First-principles data

Q: What does r²SCAN+rVV10 with HSE06 band edges give for a tetragonal InGaAs2(112) [zincblende (110)]/MgAgAs-type HoAuSn(110) heterostructure (remark: 4f levels left out)?
A: The valence offset (film less substrate) is -0.65 eV and the conduction offset (film less substrate) is -0.13 eV.

Q: What does r²SCAN+rVV10 give for C12H10B2N2O2 (P2_1/c, No. 14)?
A: The energy of formation is -0.27 eV per atom.

Task: estimate the r²SCAN result for CaY2Ir2 (P4/mbm).
Answer: mean Bader basin volume (Ca) 15.4 Å³, mean Bader basin volume (Y) 15.9 Å³ and mean Bader basin volume (Ir) 33.3 Å³

Q: What does r²SCAN+rVV10 give for Ca3As4 (Fdd2, No. 43) (for T = 300 K)?
A: The lattice thermal conductivity within one 100 nm grain (a) is 1.6 W/(m K), the lattice thermal conductivity within one 100 nm grain (b) is 1.3 W/(m K) and the lattice thermal conductivity within one 100 nm grain (c) is 1.4 W/(m K).

Q: What does r²SCAN give for B2 MgAg?
A: The resistivity at 300 K of a square wire 8 nm wide in r2SCAN is 12.8 μΩ cm.

Task: estimate the r²SCAN result for SrCaCu2Si2 (P-3m1, No. 164).
Answer: states at the Fermi level per eV per atom of its element (Sr 4d) 0.46, states at the Fermi level per eV per atom of its element (Ca 3d) 0.47, states at the Fermi level per eV per atom of its element (Cu 3d) 0.27 and states at the Fermi level per eV per atom of its element (Si 3p) 1.22

Task: estimate the HSE result for ScAgSn (F-43m, No. 216).
Answer: calculated band gap 0.00 eV

Task: estimate the rev-vdW-DF2 result for GeIn4STe6 (P-3m1, No. 164) (at the lattice parameters of GeSb4STe6).
Answer: density of states within about 0.4 eV of the Fermi level 0.381 states/eV per atom

Task: estimate the r²SCAN+rVV10 result for Co substituting for Cu in L10 AuCu (P4/mmm) (1 in 16) (remark: doubtful).
Answer: spin polarisation near the Fermi level -13.87 %

Task: estimate the HSE result for Pb3V2O8 (C2, No. 5).
Answer: calculated least direct gap 4.21 eV, density 6.80 g/cm³ and energy above competing phases -22 meV/atom

Task: estimate the HSE result for Ba3V4O13 (C2/c, No. 15).
Answer: calculated least direct gap 4.74 eV, density 3.99 g/cm³ and energy above competing phases -5 meV/atom

Q: What does HSE give for CsLiGd2O4 (Cmcm)?
A: The calculated least direct gap is 4.91 eV.